Computed values

[r²SCAN] rhombohedral ScHf2Zn9 [R-3m, no. 166]: shear elastic modulus = 60.4 GPa, Young's modulus = 153 GPa, Poisson ratio (ν) = 0.27, ρ_calc = 8.67 g/cm3, B = 110 GPa, universal anisotropy = 0.02
[r²SCAN] monoclinic Ni3In4 [C2/m, no. 12]: shear elastic modulus = 33.6 GPa, Young's modulus = 89.6 GPa, Poisson ratio (ν) = 0.33, ρ_calc = 8.43 g/cm3, B = 87.8 GPa, universal anisotropy = 1.1
[r²SCAN] anti-Ruddlesden–Popper Ca4As2O: shear elastic modulus = 46 GPa, Young's modulus = 111 GPa
[r2SCAN+rVV10] zincblende copper(I) bromide: shear elastic modulus = 11 GPa, Young's modulus = 30 GPa
[r²SCAN] Nb6VRu [I4/mmm]: shear elastic modulus = 60.7 GPa, Young's modulus = 164 GPa, Poisson ratio (ν) = 0.35, ρ_calc = 8.75 g/cm3, B = 186 GPa, universal anisotropy = 0.39
[r²SCAN] triclinic AgBi6O4(PO4)4 [P-1, no. 2]: shear elastic modulus = 36.1 GPa, Young's modulus = 92.0 GPa, Poisson ratio (ν) = 0.28, ρ_calc = 7.13 g/cm3, B = 66.5 GPa, universal anisotropy = 1.2
[r2SCAN+rVV10] triclinic Rb2SbCl3F2 [P-1, no. 2]: shear elastic modulus = 9.5 GPa, Young's modulus = 24.7 GPa, Poisson ratio (ν) = 0.31, ρ_calc = 3.57 g/cm3, B = 21.1 GPa, universal anisotropy = 0.49
[r²SCAN] Tm3FeSi3 [C2/m]: shear elastic modulus = 73.0 GPa, Young's modulus = 176 GPa, Poisson ratio (ν) = 0.21, ρ_calc = 8.06 g/cm3, B = 99.8 GPa, universal anisotropy = 0.14
[r2SCAN+U] orthorhombic MnIn2O5 [Pnma, no. 62]: shear elastic modulus = 89.2 GPa, Young's modulus = 232 GPa, Poisson ratio (ν) = 0.30, ρ_calc = 6.65 g/cm3, B = 190 GPa, universal anisotropy = 0.13
[GGA-PBEsol] trigonal Hf3GaB3Bi2 [P321, no. 150]: shear elastic modulus = 26 GPa, Young's modulus = 68 GPa
[r²SCAN] monoclinic Ta8Nb2Au [C2/m, no. 12]: shear elastic modulus = 59.0 GPa, Young's modulus = 161 GPa, Poisson ratio (ν) = 0.37, ρ_calc = 15.4 g/cm3, B = 199 GPa, universal anisotropy = 0.04
[r²SCAN] La4VOSe6 [P63mc]: shear elastic modulus = 32.8 GPa, Young's modulus = 85.1 GPa, Poisson ratio (ν) = 0.30, ρ_calc = 6.20 g/cm3, B = 70.2 GPa, universal anisotropy = 0.08
[r2SCAN+rVV10] tetragonal Zn2CoS3 [I-4m2, no. 119]: shear elastic modulus = 35 GPa, Young's modulus = 92 GPa
[r²SCAN] tetragonal Sc4Sb2N [I4/mmm, no. 139]: shear elastic modulus = 47.4 GPa, Young's modulus = 121 GPa, Poisson ratio (ν) = 0.28, ρ_calc = 5.16 g/cm3, B = 92.0 GPa, universal anisotropy = 0.84
[r²SCAN] monoclinic calcium titanium silicate [C2/c, no. 15]: shear elastic modulus = 76 GPa, Young's modulus = 192 GPa
[r²SCAN] Cu7P12S9Br7 [P63mc]: shear elastic modulus = 12.6 GPa, Young's modulus = 32.5 GPa, Poisson ratio (ν) = 0.29, ρ_calc = 3.46 g/cm3, B = 23.8 GPa, universal anisotropy = 0.33
[r2SCAN+rVV10] C24H24N4O4Si [P-1]: shear elastic modulus = 5.3 GPa, Young's modulus = 14.0 GPa, Poisson ratio (ν) = 0.31, ρ_calc = 1.43 g/cm3, B = 12.0 GPa, universal anisotropy = 2.6
[r²SCAN] orthorhombic Hf3O3N2 [Cmcm, no. 63]: shear elastic modulus = 83.0 GPa, Young's modulus = 218 GPa, Poisson ratio (ν) = 0.31, ρ_calc = 9.10 g/cm3, B = 194 GPa, universal anisotropy = 0.88
[r²SCAN] tetragonal LaMnAlGe2 [I-4m2, no. 119]: shear elastic modulus = 53.2 GPa, Young's modulus = 130 GPa, Poisson ratio (ν) = 0.22, ρ_calc = 6.13 g/cm3, B = 78.1 GPa, universal anisotropy = 0.12
[r2SCAN+rVV10] orthorhombic CsScUS5 [Cmcm, no. 63]: shear elastic modulus = 18.1 GPa, Young's modulus = 47.1 GPa, Poisson ratio (ν) = 0.30, ρ_calc = 4.66 g/cm3, B = 38.0 GPa, universal anisotropy = 1.4
[r2SCAN+rVV10] Hf5Ge3 [P63/mcm]: shear elastic modulus = 85 GPa, Young's modulus = 214 GPa
[r²SCAN] orthorhombic Sc6Ni5Ir [Cmmm, no. 65]: shear elastic modulus = 50.3 GPa, Young's modulus = 133 GPa, Poisson ratio (ν) = 0.32, ρ_calc = 6.62 g/cm3, B = 125 GPa, universal anisotropy = 0.09
[r2SCAN+U] tetragonal PtVO4 [I4_1md, no. 109]: shear elastic modulus = 107 GPa, Young's modulus = 283 GPa
[r²SCAN] Nb2Co2Au [P4/mbm]: shear elastic modulus = 92.7 GPa, Young's modulus = 240 GPa, Poisson ratio (ν) = 0.29, ρ_calc = 11.3 g/cm3, B = 193 GPa, universal anisotropy = 0.06